DFT results

According to r2SCAN meta-GGA, CaZn2As2 (P-3m1) has an energy above hull of 0.0 meV/atom, a cohesive energy of 2.96 eV/atom and a density of 5.12 g/cm³. Experimentally, it has a density of 5.06 g/cm³ (CaAl2Si2 type, X-ray density, X-ray diffraction).
According to r2SCAN+rVV10, SrTe₂ (#140) has an energy above hull of 13 meV/atom, a cohesive energy of 3.66 eV/atom, a density of 5.51 g/cm³ and a formation energy with spin-orbit coupling of -1.340 eV/atom.
According to r2SCAN+rVV10, Rb₄Cd₃Br₁₀ (#139) has an energy above hull of 37 meV/atom, a cohesive energy of 2.79 eV/atom and a density of 4.29 g/cm³.
At the r2SCAN meta-GGA level, Rb₃Nd₂SmO₆ (#12) (remark: 4f levels left out) shows an energy above hull of 1 meV/atom and a density of 5.87 g/cm³.